Calculated properties

compound & space group & method & result \\
\hline
monoclinic K2CeAg2S4 (potassium cerium silver sulfide) & C2/m, #12 & r2SCAN+rVV10 & unit cell volume (Z = 2) 432.2 Å³ \\
tetragonal MgTaN2 (magnesium tantalum nitride) & I41/amd, #141 & r²SCAN & unit cell volume (Z = 4) 162.6 Å³ \\
tetragonal AsF5 & I4/m, #87 & PBE+D3(BJ) & unit cell volume (Z = 2) 164.6 Å³ \\
tetragonal Cu2CrS4 (copper chromium sulfide) & P-42m, #111 & LDA & unit cell volume (7 atoms) 130.0 Å³; volume per atom 18.57 Å³ \\
tetragonal ordered Ta0.5Nb0.5Ru & P4/mmm, #123 & r²SCAN & unit cell volume 63.56 Å³; number of atoms in the cell 4; volume per atom 15.89 Å³ \\
tetragonal BeZnSi2P4 & I-4, #82 & r²SCAN & unit cell volume (Z = 2) 284.5 Å³; volume per atom 17.78 Å³ \\
orthorhombic Rb4NaI5 (rubidium sodium iodide) & Immm, #71 & GGA-PBEsol & unit cell volume 908.4 Å³; number of formula units Z 2 \\
tetragonal intermetallic CoPt2Zn & P4/mmm, #123 & r²SCAN & unit cell volume (Z = 1) 55.56 Å³; volume per atom 13.89 Å³ \\
monoclinic Zn3CdSSeTe2 & Cm, #8 & r2SCAN0+SOC & unit cell volume 416.3 Å³; number of formula units Z 2 \\
HfPdGa2 & P4/mmm & r²SCAN & unit cell volume (4 atoms) 65.64 Å³ \\
tetragonal intermetallic Y2TiIr3 & P4/mmm, #123 & r²SCAN & unit cell volume (6 atoms) 109.0 Å³; volume per atom 18.17 Å³ \\
monoclinic KLiMnAs2O6 & P21, #4 & r2SCAN+U & unit cell volume (Z = 2) 354.6 Å³ \\
orthorhombic Ge4SSe3 & Pmmm, #47 & HSE & unit cell volume 172.4 Å³; number of formula units Z 1; volume per atom 21.55 Å³ \\
rhombohedral SnB (tin boride) & R3m, #160 & r2SCAN+SOC & unit cell volume (hexagonal axes) 202.9 Å³; number of atoms in the cell 12; volume per atom 16.91 Å³ \\
tetragonal Ni29Al5P5 (nickel aluminum phosphide) & P4mm, #99 & r²SCAN & unit cell volume 435.6 Å³; number of formula units Z 1 \\
HfAuZn4 & P6/mmm & r²SCAN & unit cell volume 94.52 Å³; number of formula units Z 1 \\